Calculated properties

We ran r2SCAN+rVV10 on amorphous Zr73La21Ti6 oxide (remark: a learned potential made the glass) and found that its harmonic c$_V$ at 100 K is 0.176 J/g·K, its harmonic c$_V$ at 150 K is 0.271 J/g·K, its harmonic c$_V$ at 200 K is 0.344 J/g·K, its harmonic c$_V$ at 250 K is 0.396 J/g·K, its harmonic c$_V$ at 300 K is 0.433 J/g·K and its harmonic c$_V$ at 400 K is 0.479 J/g·K.

We ran r2SCAN+rVV10 on non-crystalline HfO$_2$-Al$_2$O$_3$-ZrO$_2$-TiO$_2$ (molar ratio 51.7:14.9:25.3:8) (remark: a learned potential made the glass) and found that its harmonic c$_V$ at 500 K is 0.446 J/g·K and its harmonic c$_V$ at 600 K is 0.463 J/g·K.

When amorphous Fe73B22Mo5 is calculated with r2SCAN (remark: a learned potential made the glass), the harmonic c$_V$ at 500 K is 0.488 J/g·K and the harmonic c$_V$ at 600 K is 0.497 J/g·K.

We ran r2SCAN+rVV10 on non-crystalline HfO$_2$-Ta$_2$O$_5$-Y$_2$O$_3$-SiO$_2$ (molar ratio 74.6:11.2:7.1:7.1) (remark: a learned potential made the glass) and found that its harmonic c$_V$ at 500 K is 0.350 J/g·K and its harmonic c$_V$ at 600 K is 0.362 J/g·K.

When amorphous Si65La35 oxynitride with 43% N is calculated with r2SCAN+rVV10 (remark: a learned potential made the glass), the harmonic c$_V$ at 100 K is 0.178 J/g·K, the harmonic c$_V$ at 150 K is 0.268 J/g·K, the harmonic c$_V$ at 200 K is 0.344 J/g·K, the harmonic c$_V$ at 250 K is 0.406 J/g·K, the harmonic c$_V$ at 300 K is 0.456 J/g·K and the harmonic c$_V$ at 400 K is 0.529 J/g·K.

When non-crystalline HfO$_2$-TiO$_2$-Ta$_2$O$_5$ (molar ratio 66.3:28.4:5.3) is calculated with r2SCAN+rVV10 (remark: a learned potential made the glass), the harmonic c$_V$ at 500 K is 0.382 J/g·K and the harmonic c$_V$ at 600 K is 0.396 J/g·K.

We ran r2SCAN+rVV10 on non-crystalline SiO$_2$-B$_2$O$_3$-GeO$_2$-SrO (molar ratio 60.5:16.3:14:9.3) (remark: a learned potential made the glass) and found that its harmonic c$_V$ at 500 K is 0.872 J/g·K and its harmonic c$_V$ at 600 K is 0.930 J/g·K.

We ran r2SCAN+rVV10 on amorphous Al80Si20 oxide (remark: a learned potential made the glass) and found that its harmonic c$_V$ at 100 K is 0.226 J/g·K, its harmonic c$_V$ at 150 K is 0.396 J/g·K, its harmonic c$_V$ at 200 K is 0.546 J/g·K, its harmonic c$_V$ at 250 K is 0.672 J/g·K, its harmonic c$_V$ at 300 K is 0.773 J/g·K and its harmonic c$_V$ at 400 K is 0.916 J/g·K.

When non-crystalline SiO$_2$-B$_2$O$_3$ (molar ratio 82.4:17.6) is calculated with r2SCAN+rVV10 (remark: a learned potential made the glass), the harmonic c$_V$ at 100 K is 0.280 J/g·K, the harmonic c$_V$ at 150 K is 0.429 J/g·K, the harmonic c$_V$ at 200 K is 0.559 J/g·K, the harmonic c$_V$ at 250 K is 0.670 J/g·K, the harmonic c$_V$ at 300 K is 0.765 J/g·K and the harmonic c$_V$ at 400 K is 0.917 J/g·K.

When amorphous Sb36Ge34Te30 is calculated with r2SCAN+rVV10 (remark: a learned potential made the glass), the harmonic c$_V$ at 100 K is 0.182 J/g·K, the harmonic c$_V$ at 150 K is 0.207 J/g·K, the harmonic c$_V$ at 200 K is 0.217 J/g·K, the harmonic c$_V$ at 250 K is 0.223 J/g·K, the harmonic c$_V$ at 300 K is 0.226 J/g·K and the harmonic c$_V$ at 400 K is 0.229 J/g·K.

We ran r2SCAN+rVV10 on non-crystalline ZnO-In$_2$O$_3$-SiO$_2$ (molar ratio 77.2:17:5.8) (remark: a learned potential made the glass) and found that its harmonic c$_V$ at 500 K is 0.514 J/g·K and its harmonic c$_V$ at 600 K is 0.528 J/g·K.

We ran r2SCAN+rVV10 on non-crystalline SiO$_2$-Na$_2$O-P$_2$O$_5$-B$_2$O$_3$ (molar ratio 68.4:13.2:10.5:7.9) (remark: a learned potential made the glass) and found that its harmonic c$_V$ at 100 K is 0.309 J/g·K, its harmonic c$_V$ at 150 K is 0.461 J/g·K, its harmonic c$_V$ at 200 K is 0.587 J/g·K, its harmonic c$_V$ at 250 K is 0.691 J/g·K, its harmonic c$_V$ at 300 K is 0.779 J/g·K and its harmonic c$_V$ at 400 K is 0.914 J/g·K.